Calculated properties

Within r²SCAN, CsBa2Ta3O10 in P4/mmm is found to have an energy of formation of -3.17 eV per atom. Within r²SCAN, La1 P1 Se1 Sr1 in R3m, #160 is found to have a powder d of 9.81 pm/V, a largest d with pump and harmonic polarised alike of 13.7 pm/V and a Miller ratio of 0.038 pm/V. Within r²SCAN, copper(II) aluminate in Fd-3m, #227 is found to have a net moment of 0.00 μB per atom. non-crystalline IZO (Zn:In = 53:47) was studied in r2SCAN+rVV10 (remark: a learned potential made the glass), where its electronic dielectric constant equals 4.54 and its static dielectric constant equals 14.4. the Ta-V-Cr-Ru compound TaVCrRu in P4mm, #99 was studied in GGA-PBEsol, where its bulk modulus equals 258 GPa. Within r2SCAN+rVV10, the copper indium germanide Cu6InGe in P-6m2, #187 is found to have a bulk modulus of 140 GPa. Within HSE, the (100) surface of Fe8Al2Si in C2/m (15.0 Å film) is found to have a calculated band gap of 0.00 eV. Conduction-band electrons in O10 P2 Sn5 in P-1, #2 was studied in HSE06+SOC, where its Seebeck coefficient at 600 K (doping 1e+18 per cm³) equals -566 μV/K, its Seebeck coefficient at 600 K (doping 1e+19 per cm³) equals -368 μV/K, its Seebeck coefficient at 600 K (doping 1e+20 per cm³) equals -174 μV/K and its Seebeck coefficient at 600 K (doping 1e+21 per cm³) equals -43 μV/K. Within r2SCAN+D3(BJ)+SOC, a 2D sheet of Cl1 Hg1 Te1 in P-1, #2 (4 ML) is found to have a cleavage energy of 0.40 J/m². the V-Co-Zn compound VCo2Zn in Fm-3m, #225 was studied in PBEsol+DMFT, where its largest lasting moment of a d shell in the paramagnet equals 0.387 μB, its largest instantaneous moment of a d shell equals 1.861 μB and its mass enhancement of the quasiparticles equals 1.672. Within r²SCAN, NdZn2Al2 in I4/mmm is found to have a logarithmic mean energy of the phonons that couple in r2SCAN of 16.6 meV and a product of λ and the phonons' mean square energy in r2SCAN of 116 meV². Electrons in Y2ZrO5 in Pnma was studied in HSE06+SOC, where its Seebeck coefficient at 300 K (doping 1e+18 per cm³) equals -455 μV/K, its Seebeck coefficient at 300 K (doping 1e+19 per cm³) equals -261 μV/K and its Seebeck coefficient at 300 K (doping 1e+20 per cm³) equals -97 μV/K. Rb4Ac3BiS8 in R-3m was studied in HSE, where its calculated band gap equals 3.47 eV. the lanthanum rhodium sulfide LaRhS3 in Pnma, #62 was studied in r²SCAN, where its electron Frohlich coupling equals 0.920, its electron polaron binding equals 21 meV, its electron polaron mass equals 1.0 m_e, its hole Frohlich coupling equals 0.954, its hole polaron binding equals 22 meV and its hole polaron mass equals 1.2 m_e. the barium thallium antimonide Ba3Tl4Sb4 in Immm, #71 was studied in r2SCAN+rVV10, where its states at Fermi level with spin-orbit coupling equals 0.18 per eV per atom. Ca7 N9 Nb1 Si2 in P21/m, #11 was studied in r²SCAN, where its mean Bader basin volume (Ca) equals 12.5 Å³, its mean Bader basin volume (Nb) equals 11.8 Å³, its mean Bader basin volume (Si) equals 3.4 Å³ and its mean Bader basin volume (N) equals 17.9 Å³. Within r²SCAN, hexagonal Laves phase VBe2 (remark: metallic, and in good metals electrons carry most of the heat) is found to have an electronic thermal conductivity by Wiedemann Franz at 300 K of 28 W/(m K), a bulk over shear modulus of 1.15, a longitudinal sound speed of 9.21 km/s, a transverse sound speed of 5.85 km/s, a mean sound speed of 6.44 km/s, a Debye temperature of 899 K and a minimum lattice thermal conductivity of 2.6 W/(m K). Within r²SCAN, the barium lanthanum osmium oxide Ba2LaOsO6 in C2/m, #12 is found to have a net moment of 0.00 μB per atom. Hole carriers in Au2 P2 Se6 Tl2 in C2/m, #12 was studied in r2SCAN+SOC (remark: The undoped crystal's own electrons and holes change the coefficient by 10 μV/K or more up to 10¹⁸ per cm³ at 900 K, and the second set's often at heavier doping and lower temperature too. Those values hang on the gap, and on giving electrons and holes the same relaxation time. r2SCAN usually makes a gap too narrow. HSE06 gives these bands a gap of 1.55 eV), where its Seebeck coefficient at 900 K (doping 1e+18 per cm³) equals 612 μV/K, its Seebeck coefficient at 900 K (doping 1e+19 per cm³) equals 497 μV/K, its Seebeck coefficient at 900 K (doping 1e+20 per cm³) equals 301 μV/K and its Seebeck coefficient at 900 K (doping 1e+21 per cm³) equals 113 μV/K. C14H16CdN2O6 in P21/c, #14 was studied in r2SCAN+rVV10, where its gap slope with pressure equals -10.8 meV/GPa, its calculated gap slope with log volume equals 0.17 eV, its calculated least direct gap slope with log volume equals -0.01 eV and its hydrostatic bulk modulus equals 15.5 GPa. Within HSE, ordered Sr0.5Ca0.5S in R-3m, #166 is found to have a calculated least direct gap of 4.09 eV and a calculated band gap with spin-orbit coupling of 3.35 eV. Within r2SCAN+SOC, lutetium molybdate in C2/c, #15 is found to have a valence spin splitting of 0.00 meV, a valence spin splitting coefficient α of 0.00 eV Å, a conduction spin splitting of 0.00 meV and a conduction spin splitting coefficient α of 0.00 eV Å. Within r2SCAN with HSE06 band edges, interstitial Li (Li_i) in scandium sesquiselenide in Fddd, #70 (Δμ at the growth limit of lowest defect ΔH_f) is found to have a formation energy with Fermi level at valence band top (charge +1) of -1.45 eV and a formation energy with Fermi level at valence band top (charge 0) of -0.01 eV. the sodium magnesium indium chloride Na3MgIn3Cl8 in R-3m, #166 was studied in r2SCAN+rVV10 shifted to the HSE06 gap, where its refractive index at long wavelengths equals 1.89, its electronic permittivity equals 3.58, its refractive index at 589 nm equals 1.97, its birefringence at long wavelengths equals 0.037, its birefringence at 589 nm equals 0.015 and its Abbe number equals 14.